Cd2Fe3O8 (C2) / r2SCAN+U / magnetization M 0.15 μ_B/atom
PdSn2 (Pnnm) / GGA-PBEsol / softest optical mode frequency at q = 0 (negative if unstable) 42.00 cm^-1
Sr3ZnNb2O9 (P-3m1) / r2SCAN + SOC / VB spin splitting 0.00 meV / coefficient α of the SOC-induced valence-band spin splitting 0.00 eV Å / conduction-band spin splitting 0.00 meV / conduction-band spin-splitting coefficient α 0.00 eV Å
YAgIn6 (Cmmm) / r²SCAN (remark: elastically unstable) / second-order elastic constant C44 0.9 GPa / second-order elastic constant C55 23.8 GPa / second-order elastic constant C66 -13.6 GPa
MoW3 (Immm) / HSE (remark: without LO-TO splitting) / highest-frequency Γ mode without LO–TO splitting 269 cm^-1
CsTi(C2O4)2·5H2O (P2_1/m) / r2SCAN+U+rVV10 / formation energy per atom -1.42 eV per atom
MnHf2S4 (C2/m) / r²SCAN / D(EF) with spin-orbit interaction 0.27 per eV per atom / cohesive energy with SOC 5.41 eV per atom
La2ScAlS6 (P2_1/c), at a temperature of 600 K / r²SCAN / median mean free path (MFP) of heat-conducting phonons 12 nm / thermal-conductivity-weighted median phonon group velocity 2.6 km/s / median relaxation time τ of the heat carriers 4.4 ps
In5PSb4 (R3m), (0001) in-plane biaxial strain of +1.5% / HSE / volume 33.8 Å^3/atom
Ca2Ag2Ga (Immm) / r²SCAN / luminous transmittance of a 10 nm thick film 40 % / spectral extent of optical hyperbolicity 0.00 eV / average interband ε₂ between 800 and 2500 nm 42
LaIr3Al2 (P6/mmm) / r²SCAN / shear elastic modulus 90.3 GPa / modulus of elasticity in tension 232 GPa / Poisson's coefficient ν 0.28 / density ρ 12.1 g/cm^3 / bulk modulus (K) 178 GPa / universal elastic anisotropy index 0.11
TlFeO3 (Pnma) / r²SCAN / mean Fe spin moment together with the spin it induces in its surroundings 4.74 Bohr magnetons